Computed values

Rh₁₂Ce₄Si in Im-3m by r²SCAN → unscreened plasma frequency 3.71 eV, rms electron group velocity at EF 3.05 ×10⁵ m/s, product of electrical resistivity ρ and carrier mean free path λ 11.7 ×10⁻¹⁶ Ω m²